Simulation summary

r²SCAN, harmonic, at constant volume gives dolomite CaMg(CO3)2 a harmonic phonon specific heat C_ph at 298 K using the r2SCAN functional of 153 J/(mol K). Measurements on CaMg(CO3)2 (R-3) find a heat capacity of 157.53 J/(mol K) (dolomite, single crystal, 298 K).
r²SCAN+rVV10, harmonic, at constant volume gives tetragonal Zn3Sn2P4Te in I-4m2, #119 a harmonic phonon specific heat C_ph at 298 K using the r2SCAN functional of 226 J/(mol K).
r²SCAN, harmonic, at constant volume predicts that rhombohedral Ba7In4HfTa4O24 in R3m, #160 has a harmonic phonon specific heat C_ph at 298 K using the r2SCAN functional of 824 J/(mol K).
r²SCAN, harmonic, at constant volume gives rhombohedral ordered Hf0.5Zr0.5N in R-3m, #166 a harmonic phonon specific heat C_ph at 298 K using the r2SCAN functional of 39.6 J/(mol K).